## yttrium scandium copper germanide YSc2Cu4Ge4 (space group Immm, #71)
r2SCAN meta-GGA results
first-neighbor distance r(Cu–Ge): 2.44 Å
first-neighbor distance r(Sc–Ge): 2.86 Å
first-neighbor distance r(Y–Ge): 2.90 Å

## Co3C (tricobalt carbide) (space group Pnma, #62)
r2SCAN meta-GGA results
first-neighbor distance r(Co–C): 1.92 Å

## In6PuO12 (space group R-3)
r²SCAN+U results
first-neighbor distance r(Pu–O): 2.07 Å
first-neighbor distance r(In–O): 2.10 Å

## Cd2SeS (space group P3m1, #156)
r²SCAN+rVV10 results
first-neighbor distance r(Cd–S): 2.54 Å
first-neighbor distance r(Cd–Se): 2.62 Å

## TmTbCF2 (space group P3m1, #156)
r2SCAN meta-GGA results
first-neighbor distance r(Tm–F): 2.33 Å
first-neighbor distance r(Tb–F): 2.40 Å
first-neighbor distance r(Tm–C): 2.49 Å

## intermetallic ZrAgAu2 (space group Pmmn, #59)
r2SCAN meta-GGA results
first-neighbor distance r(Ag–Au): 2.86 Å
first-neighbor distance r(Zr–Au): 2.89 Å

## neptunium plutonium nitride NpPuN3 (space group C2/m, #12)
r2SCAN meta-GGA results
first-neighbor distance r(Np–N): 2.15 Å
first-neighbor distance r(Pu–N): 2.25 Å

## VF4 (vanadium tetrafluoride) (space group Pmna, #53)
r²SCAN+U+rVV10 results
first-neighbor distance r(V–F): 1.73 Å

## RhPdAs (space group F-43m)
r2SCAN meta-GGA results
first-neighbor distance r(Pd–As): 2.50 Å
first-neighbor distance r(Rh–As): 2.50 Å

## C12H10CuN2O8 (space group P-1, #2)
r²SCAN+rVV10 results
first-neighbor distance r(H–O): 0.98 Å
first-neighbor distance r(H–C): 1.08 Å
first-neighbor distance r(C–O): 1.24 Å
first-neighbor distance r(N–C): 1.33 Å
first-neighbor distance r(Cu–O): 1.90 Å

## intermetallic Zr3Ru4In (space group R-3m, #166)
r2SCAN meta-GGA results
first-neighbor distance r(Zr–Ru): 2.71 Å
first-neighbor distance r(Ru–In): 2.84 Å

## niobium vanadium tungsten sulfide NbVW2S8 (space group Pmm2, #25)
r²SCAN+rVV10 results
first-neighbor distance r(V–S): 2.36 Å
first-neighbor distance r(W–S): 2.39 Å
first-neighbor distance r(Nb–S): 2.44 Å